First-principles data

According to r2SCAN, CuAu6Zn5 [Cmmm] has a plasma energy of 8.78 eV, an rms electron group velocity at EF of 13.5 ×10⁵ m/s, a resistivity–mean free path product (ρλ) of 8.86 ×10⁻¹⁶ Ω m², a lowest Drude plasma frequency of 8.57 eV, a largest principal plasma frequency of 8.89 eV and a ρλ product along the best axis of 8.66 ×10⁻¹⁶ Ω m². According to r2SCAN, La2Co [P-1] has a plasma energy of 2.27 eV, an rms electron group velocity at EF of 2.98 ×10⁵ m/s, a resistivity–mean free path product (ρλ) of 30.7 ×10⁻¹⁶ Ω m², a lowest Drude plasma frequency of 1.80 eV, a largest principal plasma frequency of 2.71 eV and a ρλ product along the best axis of 22.7 ×10⁻¹⁶ Ω m².